Computed values

## monoclinic ZnAl2SnO5 (space group C2/m, #12)
r2SCAN+rVV10 results
volume of the unit cell: 826.6 Å³
number of atoms in the cell: 72
volume per atom: 11.48 Å³

## perovskite CsCaF3
PET-MAD-S 1.6 (machine-learned potential) results
volume of the unit cell (5 atoms): 92.12 Å³

## YLu2AlN4 (space group R3m)
DFT-r2SCAN results
volume of the unit cell (hexagonal axes): 297.0 Å³
number of formula units Z: 3

## cubic Laves phase HfZn2
BLYP results
volume of the unit cell: 415.2 Å³
number of atoms in the cell: 24
volume per atom: 17.30 Å³

## monoclinic RuO3 (space group P21/c, #14)
HSE06+D3 results
volume of the unit cell (Z = 4): 176.8 Å³

## AgCuIn2S4 (space group I-4)
DFT-r2SCAN results
volume of the unit cell (Z = 2): 365.4 Å³

## monoclinic La3Ni4Cu2 (space group C2/m, #12)
DFT-r2SCAN results
volume of the unit cell (18 atoms): 335.3 Å³
volume per atom: 18.63 Å³

## triclinic H2InCl5 (space group P1, #1)
rev-vdW-DF2 results
volume of the unit cell (Z = 1): 189.9 Å³

## tetragonal Ti3CN2 (space group P4/nmm, #129)
DFT-r2SCAN results
volume of the unit cell: 116.3 Å³
number of formula units Z: 2
volume per atom: 9.689 Å³

## LaY2BiTe2 (space group C2/m)
PET-OMAD-S (machine-learned potential) results
volume of the unit cell: 363.3 Å³
number of atoms in the cell: 12

## monoclinic HfZrN2 (space group C2, #5)
SevenNet-l3i5 (machine-learned potential) results
volume of the unit cell (24 atoms): 286.9 Å³

## triclinic NiAsO3 (space group P1, #1)
DFT-HSE06 results
volume of the unit cell (10 atoms): 120.5 Å³